Computed values

V2SiMoC4 [P3m1]; r²SCAN; conventional cell volume (Z = 1) 91.75 Å³; volume per atom 11.47 Å³
InSnV6 [Pm-3, #200]; r²SCAN; conventional cell volume 127.7 Å³; number of atoms in the cell 8; volume per atom 15.96 Å³
C5MoSi3W [R3m, #160]; PET-OMat-S (machine-learned potential); conventional cell volume (hexagonal axes, 30 atoms) 342.8 Å³; volume per atom 11.43 Å³
BiAuOSe [Cmme]; HSE06+D3; conventional cell volume (Z = 4) 297.9 Å³
AlBNP [P-6m2]; PBE+D3(BJ); conventional cell volume (4 atoms) 56.18 Å³
Cd5S2SeTe2 [I4mm, #107]; LAK; conventional cell volume 549.6 Å³; number of atoms in the cell 20; volume per atom 27.48 Å³
Cu2HO3SSeY2 [R3m, #160]; r2SCAN+D4; conventional cell volume (hexagonal axes) 877.8 Å³; number of atoms in the cell 60; volume per atom 14.63 Å³
AlAsInP [Pmm2, #25]; PBE; conventional cell volume (12 atoms) 302.8 Å³
Pb2CdSn3S6 [C2/m]; LDA; conventional cell volume 564.4 Å³; number of atoms in the cell 24; volume per atom 23.52 Å³
AgIO3 [Pbca]; r2SCAN+rVV10; conventional cell volume (40 atoms) 584.8 Å³
B2GaP3 [P3m1, #156]; r²SCAN; conventional cell volume 85.88 Å³; number of formula units Z 1
GaIn5S3Se3 [P3m1, #156]; LDA; conventional cell volume (12 atoms) 309.6 Å³
MgSSeTe4Zn5 [Pm, #6]; HSE06; conventional cell volume 323.7 Å³; number of atoms in the cell 12; volume per atom 26.98 Å³
SrCaSb [I4/mmm]; PBEsol; conventional cell volume (12 atoms) 401.3 Å³
Nb7S8 [P3m1]; r²SCAN; conventional cell volume 253.8 Å³; number of formula units Z 1; volume per atom 16.92 Å³
GaInN2 [P3m1, #156]; PBEsol; conventional cell volume (4 atoms) 53.59 Å³